La₂AgAlS₅ (Cmc2₁) was studied in DFT (r2SCAN), where its electrons per atom (filled shells, S 3p) equals 4.8 and its band centre from the valence band top (filled shells, S 3p) equals -2.49 eV.
Within DFT (r2SCAN), the (101) facet of CaRh₂Sn₂ (P4/nmm) (a half-occupied layer of Ca termination above RhSn) is found to have a surface energy of 1.1 J/m2.
Within PET-OMat-S (machine-learned potential), Cs₂PdH₂ (I4/mmm) is found to have a volume of 28 Å³/atom.
Within DFT (r2SCAN), the (101) facet of SmRu₂Ge₂ (I4/mmm) (a half-occupied layer of Sm termination above Ru) is found to have a work function of 3.7 eV.
Zr₂Pt₂InSb (I4̄2d) (T = 600 K) was studied in DFT (r2SCAN), where its lattice thermal conductivity equals 6.3 W/(m K), its isotopically pure lattice thermal conductivity equals 6.4 W/(m K), its lattice thermal conductivity in 100 nm grains equals 4.2 W/(m K), its lattice thermal diffusivity equals 3.3 mm²/s, its isochoric heat capacity equals 1.89 MJ/(m³ K) and its heat capacity weighted anharmonic linewidth percent of frequency equals 0.91.
Within r2SCAN+rVV10, Ba2ZnSbN (P21/m) is found to have an elastic constant (C11) of 81.3 GPa, an elastic constant (C12) of 26.1 GPa, an elastic constant (C13) of 29.5 GPa, an elastic constant (C22) of 99.7 GPa, an elastic constant (C23) of 26.7 GPa and an elastic constant (C33) of 67.5 GPa.
Mn₅SnO₁₂ (C2/m) (T = 600 K) was studied in r2SCAN+U+rVV10, where its frequency below which heat is carried in 100 nm grains (50%) equals 169 cm-1 and its frequency below which heat is carried in 100 nm grains (90%) equals 334 cm-1.
Bi₂MnTe₄ (R3̄m) was studied in r2SCAN+rVV10, where its field gradient Vzz (Bi) equals 2.61 ×10²¹ V/m², its field gradient's asymmetry (Bi) equals 0.00, its quadrupole coupling size (Bi) equals 26.6 MHz, its highest NQR line (Bi) equals 4.43 MHz, its field gradient Vzz (Mn) equals 0.39 ×10²¹ V/m² and its field gradient's asymmetry (Mn) equals 0.00.
Sr₃Ti₂MoO₉ (C2/m) was studied in hybrid DFT (HSE06), where its electronic permittivity equals 6.03, its refractive index equals 2.46, its birefringence equals 0.081, its reflectance below the gap equals 0.178 and its electronic polarisability equals 27.6 Å³ per formula unit.
Within r2SCAN+rVV10, a BaNb₄O₆(001)/GaAs(110) junction (remark: this method failed a lab check: work of separation) is found to have a work of separation of 0.771 J/m².
Ca₃Ni₂In₂ (Pbcm) was studied in DFT (r2SCAN), where its resistivity times mean free path along worst axis equals 58.4 ×10⁻¹⁶ Ω m².
Within AMSET without the carriers' screening of phonons (r2SCAN's bands fitted to HSE06's, with spin-orbit coupling), ordered Ga₀.₅Al₀.₅Sb (R3m) is found to have a mobility of holes at 600 K by AMSET of 268 cm²/(V s), a peak power factor with holes at 600 K by AMSET of 43.0 μW/(cm K²), a Seebeck coefficient with 10¹⁹ holes per cm³ at 600 K by AMSET of 327 μV/K, a peak figure of merit with holes at 600 K for an assumed lattice of 1.31, a mobility of holes at 600 K by AMSET along the second-best axis of 278 cm²/(V s) and a rate at which polar phonons scatter holes in the pure crystal at 600 K of 14.6 per ps.